DFT results

With r²SCAN, we obtain for Ac2RhSi3 (space group Fmmm, No. 69) an interband ε2 (3 eV) of 16 and an interband ε2 (5 eV) of 8.8. Calculations on Ti5NbSn2 (space group P-4m2, No. 115) with r²SCAN yield an interband ε2 (3 eV) of 15 and an interband ε2 (5 eV) of 7.7. Calculations on TiCoCuGa (space group F-43m, No. 216) with r²SCAN yield an interband ε2 (3 eV) of 14 and an interband ε2 (5 eV) of 11. Calculations on La2Pd3Zn2 (space group Cmcm) with r²SCAN yield an interband ε2 (3 eV) of 13 and an interband ε2 (5 eV) of 6.2. Calculations on La3Zn4Ge2 (space group C2/m, No. 12) with r²SCAN yield an interband ε2 (3 eV) of 12 and an interband ε2 (5 eV) of 8.7. With r²SCAN, we obtain for YZrP2 (space group R-3m) an interband ε2 (3 eV) of 10 and an interband ε2 (5 eV) of 10. With r²SCAN, we obtain for Ba2Bi2O5 (space group P4/mmm, No. 123) an interband ε2 (3 eV) of 3.9 and an interband ε2 (5 eV) of 4.1. With r²SCAN, we obtain for Ba3Pt4Ga2 (space group C2/m, No. 12) an interband ε2 (0.5 eV) of 61, an interband ε2 (0.75 eV) of 35, an interband ε2 (1 eV) of 22, an interband ε2 (1.25 eV) of 13, an interband ε2 (1.5 eV) of 11 and an interband ε2 (2 eV) of 13. With r²SCAN, we obtain for MgRh2Ga (space group P4/mmm, No. 123) an interband ε2 (0.5 eV) of 16, an interband ε2 (0.75 eV) of 19, an interband ε2 (1 eV) of 19, an interband ε2 (1.25 eV) of 16, an interband ε2 (1.5 eV) of 17 and an interband ε2 (2 eV) of 16. With r²SCAN, we obtain for ScPdSn2 (space group I4/mmm) an interband ε2 (0.5 eV) of 55, an interband ε2 (0.75 eV) of 57, an interband ε2 (1 eV) of 60, an interband ε2 (1.25 eV) of 41, an interband ε2 (1.5 eV) of 36 and an interband ε2 (2 eV) of 23. Calculations on Pt5Ga (space group Cmmm, No. 65) with r²SCAN yield an interband ε2 (0.5 eV) of 90, an interband ε2 (0.75 eV) of 74, an interband ε2 (1 eV) of 47, an interband ε2 (1.25 eV) of 40, an interband ε2 (1.5 eV) of 37 and an interband ε2 (2 eV) of 31. Calculations on ScNiGa (space group C2/m) with r²SCAN yield an interband ε2 (0.5 eV) of 82, an interband ε2 (0.75 eV) of 45, an interband ε2 (1 eV) of 26, an interband ε2 (1.25 eV) of 21, an interband ε2 (1.5 eV) of 21 and an interband ε2 (2 eV) of 19.